Simulation summary

hcp silver [P63/mmc]
functional: GGA-PBE
cell volume V (2 atoms): 35.68 Å³

V4SnTe8 [F-43m]
functional: SevenNet-l3i5 (machine-learned potential)
volume of the conventional unit cell: 1470 Å³
number of atoms in the cell: 52
volume per atom: 28.28 Å³

Cd2Ga8Sb8TeS [Pm]
functional: GGA-PBEsol
conventional cell volume: 574.8 Å³
number of atoms in the cell: 20

Zr2Ti2CrN5 [Immm]
functional: PET-OMat-S (machine-learned potential)
cell volume V: 213.0 Å³
number of formula units Z: 2
volume per atom: 10.65 Å³

1T-titanium disulfide [P-3m1]
functional: LDA
cell volume V: 51.63 Å³
number of formula units Z: 1

MgCdF4 [I41md]
functional: r2SCAN+D4
unit cell volume: 309.7 Å³
number of formula units Z: 4
volume per atom: 12.90 Å³

Ir2ZnAl [Pm-3m]
functional: GGA-PBEsol
unit cell volume (16 atoms): 213.3 Å³

MgYZn2Hg [I-4m2]
functional: r2SCAN-L
unit cell volume (10 atoms): 205.2 Å³
volume per atom: 20.52 Å³